{"compound": "Yb2Ti2O7", "space_group": "Fd-3m", "method": "HSE06+D3", "magnetic moment [μB per formula unit]": 2.00}
{"compound": "Co5Pd4", "space_group": "I4/mmm", "method": "MS-B86bl", "remark": "another spin order may be lower", "magnetic moment [μB per formula unit]": 10.67}
{"compound": "LaLuTeSe₂", "space_group": "No. 63", "method": "r²SCAN", "magnetic moment [μB per formula unit]": 0.00}
{"compound": "ZrRuCo4", "space_group": "F-43m", "method": "PBEsol", "remark": "another spin order may be lower", "magnetic moment [μB per formula unit]": 6.35}
{"compound": "Cs₃LiPb₅", "space_group": "No. 107", "method": "r²SCAN", "magnetic moment [μB per formula unit]": 0.00}
{"compound": "CsAu2", "space_group": "Immm", "method": "r²SCAN+rVV10", "magnetic moment [μB per formula unit]": 0.00}
{"compound": "AgMn2GaS4", "space_group": "Pmn21", "method": "r²SCAN", "magnetic moment [μB per formula unit]": 0.00}
{"compound": "CdMnS2", "space_group": "I-42d", "method": "r²SCAN", "magnetic moment [μB per formula unit]": 0.00}
{"compound": "ZnIn₂SnO₆", "space_group": "No. 146", "method": "r²SCAN+rVV10", "magnetic moment [μB per formula unit]": 0.00}
{"compound": "Cr₂CN", "space_group": "No. 123", "method": "r²SCAN+rVV10", "magnetic moment [μB per formula unit]": 0.00}
{"compound": "K₂Hg₃Ge₂Te₈", "space_group": "No. 5", "method": "r²SCAN+rVV10", "magnetic moment [μB per formula unit]": 0.00}
{"compound": "Mn11Pb8", "space_group": "Pnma", "method": "r²SCAN", "magnetic moment [μB per formula unit]": 43.40}